Simulation summary

We ran r²SCAN on tetragonal La₂MnPt₃Sb₄ in P-4m2, #115 and found that its DOS at the Fermi level is 0.32 per eV per atom.
When ScMg4 in I4/m is calculated with r²SCAN, the DOS at the Fermi level is 0.65 per eV per atom.